Formula & Space group & Functional & Remark & Bulk-to-shear modulus ratio & Longitudinal wave velocity [km s⁻¹] & Transverse speed of sound [km s⁻¹] & Debye-averaged speed of sound [km s⁻¹] & T$_{D}$ [K] & Glass limit of κ$_{lat}$ [W/mK] \\
\hline
trigonal Ag$_{5}$HgSbO$_{6}$ & P$\bar{3}$1c, trigonal & DFT (r2SCAN) & - & 5.68 & 4.11 & 1.55 & 1.76 & 215 & 0.67 \\
orthorhombic Sc$_{3}$SiN & Cmcm, orthorhombic & DFT (r2SCAN) & metallic, and in good metals electrons carry most of the heat & 1.38 & 7.94 & 4.82 & 5.32 & 623 & 1.5 \\
Sr2CeTa2N6 & I4/mmm & DFT (r2SCAN) & - & 1.95 & 5.81 & 3.21 & 3.57 & 432 & 1.1 \\
tetragonal Sc$_{2}$NiGa$_{8}$ & P4/mmm, tetragonal & DFT (r2SCAN) & metallic, and in good metals electrons carry most of the heat & 1.98 & 4.88 & 2.68 & 2.99 & 351 & 0.89 \\
Y2ScZrN4 & P2/m & DFT (r2SCAN) & metallic, and in good metals electrons carry most of the heat & 1.35 & 8.28 & 5.05 & 5.58 & 706 & 1.8 \\
monoclinic AgV$_{2}$S$_{4}$ & C2/m, monoclinic & DFT (r2SCAN) & metallic, and in good metals electrons carry most of the heat & 3.42 & 4.54 & 2.08 & 2.35 & 266 & 0.70 \\
cubic HfZrFeCu & F$\bar{4}$3m, cubic & DFT (r2SCAN) & metallic, and in good metals electrons carry most of the heat & 2.81 & 4.48 & 2.20 & 2.47 & 289 & 0.76 \\
monoclinic Ba$_{2}$Hf$_{3}$S$_{8}$ & C2/m, monoclinic & r2SCAN+rVV10 & - & 3.45 & 3.88 & 1.78 & 2.00 & 199 & 0.46 \\
hexagonal Hf$_{4}$InC$_{3}$ & P6$_{3}$/mmc, hexagonal & DFT (r2SCAN) & metallic, and in good metals electrons carry most of the heat & 1.32 & 5.41 & 3.32 & 3.67 & 442 & 1.1 \\
orthorhombic NbCrNi$_{6}$ & Pmm2, orthorhombic & DFT (r2SCAN) & metallic, and in good metals electrons carry most of the heat & 2.49 & 6.03 & 3.08 & 3.45 & 455 & 1.3 \\
monoclinic Ca$_{2}$Pd$_{6}$P & C2/m, monoclinic & DFT (r2SCAN) & metallic, and in good metals electrons carry most of the heat & 3.75 & 4.47 & 1.98 & 2.23 & 257 & 0.70 \\
hexagonal Ta$_{5}$S$_{8}$ & P6$_{3}$/mmc, hexagonal & DFT (r2SCAN) & metallic, and in good metals electrons carry most of the heat & 1.45 & 4.98 & 2.99 & 3.31 & 372 & 0.87 \\
monoclinic C$_{14}$H$_{8}$Se$_{2}$ & P2$_{1}$/c, monoclinic & r2SCAN+rVV10 & - & 2.21 & 2.99 & 1.59 & 1.77 & 235 & 0.68 \\
Y6TeS12 & R-3 & DFT (r2SCAN) & - & 2.86 & 5.14 & 2.51 & 2.82 & 291 & 0.68 \\
hexagonal Y$_{3}$NiRh$_{2}$In$_{3}$ & P$\bar{6}$2m, hexagonal & DFT (r2SCAN) & metallic, and in good metals electrons carry most of the heat & 2.75 & 4.40 & 2.17 & 2.44 & 265 & 0.65 \\
cubic Ba$_{2}$FeScO$_{6}$ & Fm$\bar{3}$m, cubic & r2SCAN+U & - & 1.53 & 6.79 & 4.01 & 4.44 & 564 & 1.5 \\